crystal & symmetry & method & remark & result \\
\hline
InRuMg$_2$ & P6$_3$/mmc & rMS-RPBEl & - & conventional cell volume (8 atoms) 157.4 Å³ \\
MnFe5Pd2 & Pmmm & SevenNet-0 (machine-learned potential) & doubtful: it relaxed to a cell whose proportions differ from the given one's by over 8% & unit cell volume 103.0 Å³; number of formula units Z 1 \\
In$_8$Te$_{12}$S$_3$ & C2/c & r²SCAN+rVV10 & - & volume of the conventional unit cell (Z = 4) 2973 Å³ \\
Sn$_2$Pt$_2$Cs & I4/mmm & DFT (PBE) & - & conventional cell volume 305.2 Å³; number of formula units Z 2 \\
ordered In$_{0.4}$Sc$_{0.6}$N & C2/m & DFT (r2SCAN) & - & unit-cell volume 237.8 Å³; number of atoms in the cell 20 \\
ScRh3B & Pm-3m & DFT (r2SCAN) & - & unit cell volume (5 atoms) 68.50 Å³ \\
ordered PbGe$_{1.5}$Si$_{1.5}$ & Pm & hybrid DFT (HSE06) & - & cell volume V 203.3 Å³; number of atoms in the cell 8 \\
Tl$_2$TaTi$_3$C$_2$ & P3m1 & DFT (r2SCAN) & - & unit cell volume 122.9 Å³; number of formula units Z 1; volume per atom 15.36 Å³ \\
PuOF & P4/nmm & PBEsol+U & - & unit-cell volume (6 atoms) 89.94 Å³ \\
LuCoB$_2$O$_6$ & R$\bar{3}$ & r²SCAN+U & - & unit cell volume (hexagonal axes) 284.1 Å³; number of atoms in the cell 30; volume per atom 9.470 Å³ \\
Cr$_2$MoZrC$_2$ & P4mm & DFT (PBEsol) & - & unit cell volume (6 atoms) 69.30 Å³ \\
NpCuTlSe$_3$ & Cmcm & r²SCAN+rVV10 & - & cell volume V 616.3 Å³; number of formula units Z 4 \\
KCdCl3 & Pnma & r²SCAN+rVV10 & - & volume of the unit cell 501.0 Å³; number of formula units Z 4 \\
Pb$_2$CO$_3$Br$_2$ & P4/mbm & DFT (r2SCAN) & - & volume of the conventional unit cell 640.4 Å³; number of atoms in the cell 32 \\
hexagonal TaB$_2$ & - & DFT (PBE) & - & volume of the conventional unit cell (3 atoms) 27.69 Å³; volume per atom 9.229 Å³ \\
Pt$_3$Sc$_2$Sr & P4/mmm & DFT (r2SCAN) & - & unit-cell volume 119.0 Å³; number of atoms in the cell 6; volume per atom 19.83 Å³ \\
Sc2CS & P63/mmc & DFT (r2SCAN) & - & unit cell volume (8 atoms) 122.8 Å³ \\
IrLaGe$_3$ & I4mm & DFT (r2SCAN) & - & unit-cell volume 199.9 Å³; number of formula units Z 2 \\
In7AlN7As & Pm & DFT (PBEsol) & - & unit cell volume (16 atoms) 255.8 Å³ \\
Sn$_4$Ag$_4$Ho$_3$ & Immm & DFT (r2SCAN) & - & volume of the conventional unit cell 503.6 Å³; number of formula units Z 2 \\
In$_6$P$_4$AsSb & P3m1 & GFN1-xTB (tight binding) & - & unit cell volume 334.4 Å³; number of formula units Z 1 \\
Nb2MnAl3 & P63/mmc & DFT (r2SCAN) & - & volume of the conventional unit cell 186.5 Å³; number of formula units Z 2 \\
ZnPt$_7$Sr$_2$P$_3$ & I$\bar{4}$m2 & DFT (r2SCAN) & - & unit cell volume (26 atoms) 450.8 Å³ \\
CaMg4Zr & P-6m2 & DFT (PBE) & - & volume of the conventional unit cell (12 atoms) 299.5 Å³ \\